Simulation summary

* CZTS [P-42c]: r²SCAN longitudinal e_max 0.20 C m⁻², maximum longitudinal piezoelectric strain constant 2.3 pC/N, largest piezoelectric shear constant d 4.6 pC/N, unsigned hydrostatic piezo coefficient d_h 0.0 pC/N, longitudinal piezoelectric g constant maximised over direction 21.5 mV m/N, (k_t²)_max 0.3 %
* Na3Y3(BO3)4 [P63mc]: r²SCAN longitudinal e_max 0.65 C m⁻², maximum longitudinal piezoelectric strain constant 7.3 pC/N, largest piezoelectric shear constant d 6.6 pC/N, unsigned hydrostatic piezo coefficient d_h 4.7 pC/N, longitudinal piezoelectric g constant maximised over direction 70.5 mV m/N, (k_t²)_max 3.9 %
* MoO3 [Pna21]: r²SCAN longitudinal e_max 2.86 C m⁻², maximum longitudinal piezoelectric strain constant 21.9 pC/N, (k_t²)_max 4.3 %, largest squared electromechanical coupling factor for thickness-shear vibration 10.2 %, largest thin-film piezoelectric coefficient e_31,f 2.46 C m⁻², maximum thin-film energy harvesting figure of merit 5.2 GPa
* GeO2 [Ima2]: r²SCAN longitudinal e_max 0.29 C m⁻², maximum longitudinal piezoelectric strain constant 8.1 pC/N, largest piezoelectric shear constant d 10.7 pC/N, longitudinal piezoelectric g constant maximised over direction 194 mV m/N, (k_t²)_max 4.9 %, largest squared electromechanical coupling factor for thickness-shear vibration 7.7 %
* tellurium dioxide [Ima2]: r²SCAN longitudinal e_max 0.64 C m⁻², unsigned hydrostatic piezo coefficient d_h 9.8 pC/N, longitudinal piezoelectric g constant maximised over direction 178 mV m/N, (k_t²)_max 4.8 %, largest squared electromechanical coupling factor for thickness-shear vibration 31.7 %, largest thin-film piezoelectric coefficient e_31,f 1.30 C m⁻²
* rubidium chlorate [R3m]: r²SCAN longitudinal e_max 0.38 C m⁻², maximum longitudinal piezoelectric strain constant 23.1 pC/N, largest piezoelectric shear constant d 21.4 pC/N, unsigned hydrostatic piezo coefficient d_h 14.0 pC/N, longitudinal piezoelectric g constant maximised over direction 424 mV m/N, (k_t²)_max 12.1 %
* Sr2MnSi2O7 [P-421m]: r2SCAN+U and HSE06 longitudinal e_max 0.08 C m⁻², maximum longitudinal piezoelectric strain constant 0.9 pC/N, largest piezoelectric shear constant d 3.1 pC/N, unsigned hydrostatic piezo coefficient d_h 0.0 pC/N, longitudinal piezoelectric g constant maximised over direction 11.3 mV m/N, (k_t²)_max 0.1 %
* Ca3ZnO4 [Pmn21]: r²SCAN longitudinal e_max 1.72 C m⁻², maximum longitudinal piezoelectric strain constant 15.1 pC/N, largest piezoelectric shear constant d 15.2 pC/N, unsigned hydrostatic piezo coefficient d_h 7.0 pC/N, longitudinal piezoelectric g constant maximised over direction 97.6 mV m/N, (k_t²)_max 13.7 %